Calculated properties

phonons alone in PBEsol, at 300 K gives tetragonal La₂MgNi₂ (P4/mbm) a mean free path of electrons at 300 K of 3.7 nm.
phonons alone in r²SCAN, at 300 K gives tetragonal ScSbTe (P4/nmm) a mean free path of electrons at 300 K of 14.9 nm.
phonons alone in PBEsol, at 300 K predicts that Y2MgSbPo2 (P-3m1) has a mean free path of electrons at 300 K of 9.8 nm.
phonons alone in PBEsol, at 300 K gives tetragonal Hf₂Ga (I4/mcm) a mean free path of electrons at 300 K of 3.7 nm.
phonons alone in PBEsol, at 300 K gives rhombohedral Ti₅N₄S (R3̄m) a mean free path of electrons at 300 K of 2.3 nm.
phonons alone in PBEsol, at 300 K predicts that tetragonal ThPt₂ (I4/mmm) has a mean free path of electrons at 300 K of 26.8 nm.
phonons alone in PBEsol, at 300 K predicts that SrNiSi3 (I4mm) has a mean free path of electrons at 300 K of 8.9 nm.
phonons alone in r²SCAN, at 300 K gives hexagonal Sc₂CI (P6₃/mmc) a mean free path of electrons at 300 K of 3.2 nm.
phonons alone in PBEsol, at 300 K predicts that cubic TiTaRu₂ (Fm3̄m) has a mean free path of electrons at 300 K of 3.8 nm.
phonons alone in PBEsol, at 300 K gives hexagonal Th₃RhAl₅ (P6̄2m) a mean free path of electrons at 300 K of 7.2 nm.
phonons alone in PBEsol, at 300 K gives LuRu (Pm-3m) a mean free path of electrons at 300 K of 9.5 nm.
phonons alone in PBEsol, at 300 K predicts that tetragonal ZrNiIr₂ (P4/mmm) has a mean free path of electrons at 300 K of 8.8 nm.
phonons alone in PBEsol, at 300 K gives orthorhombic LaNi₂Rh₂Si (Cmmm) a mean free path of electrons at 300 K of 6.0 nm.
phonons alone in PBEsol, at 300 K predicts that PtCuBe3Zn (R3m) has a mean free path of electrons at 300 K of 8.7 nm.
phonons alone in PBEsol, at 300 K gives hexagonal La₂Ni₂AsP (P6̄m2) a mean free path of electrons at 300 K of 8.5 nm.
phonons alone in PBEsol, at 300 K predicts that hexagonal Zr₇Zn (P6̄m2) has a mean free path of electrons at 300 K of 1.8 nm.